DFT results

| compound | symmetry | method | result |
|---|---|---|---|
| ReSSe$_5$Ti$_2$ | Cm, monoclinic | rev-vdW-DF2 | volume of the unit cell (18 atoms) 365.9 Å³; volume per atom 20.33 Å³ |
| lead strontium iridium oxide (Pb$_2$SrIrO$_6$) | Fm-3m, cubic | PBEsol | unit-cell volume 599.0 Å³; number of atoms in the cell 40 |
| Au$_3$Fe$_3$MoSnZn | P4mm, tetragonal | r2SCAN | unit cell volume 1160 Å³; number of atoms in the cell 72 |
| Au-Ga-Bi compound Au$_2$Ga$_2$Bi | I4/mmm, tetragonal | r2SCAN | volume of the conventional unit cell (Z = 2) 203.4 Å³ |
| Y-In-Ga compound Y$_2$In$_3$Ga$_2$ | Cmmm, orthorhombic | r2SCAN | unit-cell volume 333.3 Å³; number of formula units Z 2 |
| A15 Mo$_3$Re | - | PBE | cell volume V (8 atoms) 125.6 Å³ |
| NOTi$_8$ | P4/mmm, tetragonal | r2SCAN | unit cell volume (10 atoms) 142.4 Å³; volume per atom 14.24 Å³ |
| Ga14AlSn | P4/mmm | r2SCAN | unit cell volume (Z = 1) 294.4 Å³ |